Bi1 Mg1 Sr1 (I4/mmm, #139) | PET-OMat-S (machine-learned potential) | volume: 32 Å³ per atom
Ca2 La1 Sb2 (P-3m1, #164) | r2SCAN+rVV10 | colour CIELAB (L*): 66 | colour CIELAB (a*): -4 | colour CIELAB (b*): 5 | colour CIELAB (C*): 6